{"compound": "orthorhombic ordered Mg₀.₂₅Hg₀.₇₅Te", "space_group": "Amm2, #38", "method": "BEEF-vdW", "lowest ω_opt(Γ) (< 0 if imaginary) [cm^-1]": 14.35}
{"compound": "triclinic C₁₅H₁₃ClNO₂PSe", "space_group": "P1̄, #2", "method": "r2SCAN+rVV10", "m* of holes at 10° from the a-axis [m_e]": 3.7, "hole eff. mass (10° from [011̄]) [m_e]": 7.7, "hole eff. mass (14° from [011]) [m_e]": 30}
{"compound": "monoclinic Ge2 S4 Sb1 Sc1 Se1", "space_group": "Cm, #8", "method": "DFT (PBEsol)", "a-axis lattice constant [Å]": 12.12, "unit-cell edge length b [Å]": 5.394, "length of lattice vector c [Å]": 8.536, "ρ_calc [g cm⁻³]": 4.326, "average nearest-neighbor distance [Å]": 2.505, "conventional unit cell angle β [°]": 134.4}
{"compound": "MnAl3Cr4O12", "space_group": "P-1", "system": "ion: Cu, by: interstitial, directions: 1", "method": "r2SCAN+U (on a learned potential's structures, which DFT didn't relax again where its forces were small, with any size correction from that potential's own relaxations)", "migration energy Em of Cu_i along the easiest route [eV]": 2.62}
{"compound": "LiEuPS4", "space_group": "I41/acd", "method": "DFT (r2SCAN)", "elastic constant C11 [GPa]": 50.7, "elastic constant C12 [GPa]": 16.8, "elastic constant C13 [GPa]": 18.2, "elastic constant C33 [GPa]": 50.5, "elastic constant C44 [GPa]": 15.2, "elastic constant C66 [GPa]": 14.6}
{"compound": "C10H10ClNO3", "space_group": "P21", "method": "r2SCAN+rVV10", "VB1–VB2 splitting [eV]": 0.18}
{"compound": "rhombohedral Mo1 S6 Ti1 V2", "space_group": "R3, #146", "method": "DFT (r2SCAN)", "lowest ω_opt(Γ) (< 0 if imaginary) [cm^-1]": 52.46}
{"compound": "monoclinic Ca1 Ir4 La5", "space_group": "C2/m, #12", "method": "DFT (r2SCAN)", "minimum La–Ir interatomic distance [Å]": 2.82, "minimum Ca–Ir interatomic distance [Å]": 3.18}
{"compound": "triclinic C₁₀H₈N₂O₆V₂Zn", "space_group": "P1̄, #2", "method": "r2SCAN+rVV10", "elastic constant C44 [GPa]": 9.5, "elastic constant C55 [GPa]": 22.6, "elastic constant C66 [GPa]": 11.4, "elastic constant C14 [GPa]": 1.4, "elastic constant C15 [GPa]": 4.9, "elastic constant C16 [GPa]": 6.2}
{"compound": "baylissite (K₂Mg(CO₃)₂·4H₂O)", "system": "electron transport", "method": "r2SCAN with spin–orbit coupling", "(PF/τ)_max (300 K) [×10¹⁰ W/(m K² s)]": 3.2, "(PF/τ)_max (600 K) [×10¹⁰ W/(m K² s)]": 9.0, "(PF/τ)_max (900 K) [×10¹⁰ W/(m K² s)]": 15}
{"compound": "AuTe2Cl", "space_group": "Cmcm", "method": "r2SCAN with spin–orbit coupling", "remark": "The undoped crystal's own electrons and holes change the coefficient by 10 μV/K or more up to 10²⁰ per cm³ at 300 K, up to 10²⁰ at 600 K and up to 10²⁰ at 900 K, and the second set's often at heavier doping and lower temperature too. Those values, of which some even have their sign reversed, hang on the overlap, and on giving electrons and holes the same relaxation time. r2SCAN can close a real gap. HSE06 gives these bands no gap", "intrinsic Seebeck coefficient along the a axis at 300 K [μV K⁻¹]": 18, "intrinsic Seebeck coefficient along the a axis at 600 K [μV K⁻¹]": 26, "intrinsic Seebeck coefficient along the a axis at 900 K [μV K⁻¹]": 23, "intrinsic Seebeck coefficient along the b axis at 300 K [μV K⁻¹]": -114, "intrinsic Seebeck coefficient along the b axis at 600 K [μV K⁻¹]": -172, "intrinsic Seebeck coefficient along the b axis at 900 K [μV K⁻¹]": -198}
{"compound": "triclinic As1 Bi1 Co1 O5", "space_group": "P1̄, #2", "system": "(010) face, outermost layer a half-occupied layer of O, subsurface Co, from the bulk band edges", "method": "r2SCAN+U", "VBM depth below vacuum [eV]": 6.78}
{"compound": "monoclinic Ba1 Se3 Si1", "space_group": "C2/m, #12", "method": "DFT (PBEsol)", "remark": "without LO-TO splitting", "highest Γ-point phonon frequency [cm^-1]": 460}
{"compound": "amorphous GeO2", "system": "Ga on Ge's site", "method": "hybrid DFT (HSE06)", "remark": "this method failed its lab check; a learned potential made the glass; only 3 of 6 sites gave a value; often metastable; the carrier often lies away from the defect", "std. dev. of the -1/-2 charge transition level (above VBM, over sites) [eV]": 0.07}
{"compound": "MnGa2S4", "space_group": "P-42m", "method": "DFT (r2SCAN)", "remark": "without LO-TO splitting", "highest Γ-point phonon frequency [cm^-1]": 347}
{"compound": "Cs2NbSe2S", "space_group": "C2/m", "method": "r2SCAN+rVV10", "VB1–VB2 splitting [eV]": 1.27}
{"compound": "SrMg4Au", "space_group": "Pmma", "system": "(001) surface, ending in Sr over 2 Mg", "method": "DFT (r2SCAN)", "work function [eV]": 2.68}
{"compound": "monoclinic F8 Si1 Sr2", "space_group": "C2/m, #12", "method": "TM", "formation enthalpy [eV atom⁻¹]": -3.69}
{"compound": "Ti4RhZn", "space_group": "P4/mmm", "method": "DFT (r2SCAN)", "G-modulus [GPa]": 74.1, "modulus of elasticity in tension [GPa]": 190, "Poisson coefficient": 0.28, "ρ_calc [g cm⁻³]": 6.36, "bulk modulus B [GPa]": 143, "universal elastic anisotropy index": 0.79}
{"compound": "tetragonal Ag4 Sb3 Sn1 Sr2", "space_group": "P4̄m2, #115", "method": "r2SCAN+rVV10", "reflectance (λ = 450 nm) [%]": 42, "reflectance (λ = 550 nm) [%]": 36, "reflectance (λ = 633 nm) [%]": 39, "reflectance (λ = 650 nm) [%]": 41}
{"compound": "Sr8Fe8O23", "space_group": "I4/mmm", "method": "hybrid DFT (HSE06)", "calculated band gap in one spin channel [eV]": 1.93}
{"compound": "Ru(Se2O5)(SeO4)", "space_group": "Cc", "method": "DFT (r2SCAN)", "energy separation to the next valence band of the same spin [eV]": 0.51}
{"compound": "Tc(0001) (P6₃/mmc) grown on TiSi(001) (Pnma)", "method": "r2SCAN+rVV10", "work of interfacial separation [J/m²]": 4.35, "shortest interatomic distance across the interface [Å]": 2.36, "work function of Tc minus that of TiSi [eV]": 0.710}
{"compound": "URuB4", "space_group": "Cmmm", "system": "99Ru Mössbauer spectrum", "method": "DFT (r2SCAN)", "Ru Mössbauer isomer shift with respect to ruthenium metal [mm/s]": -0.19, "Ru Mössbauer quadrupole coupling constant e²qQ [mm/s]": 0.17, "zz component of the Ru electric-field-gradient tensor in its principal axis system [×10²¹ V/m²]": 2.18, "(Vxx − Vyy)/Vzz at the Ru site": 0.62}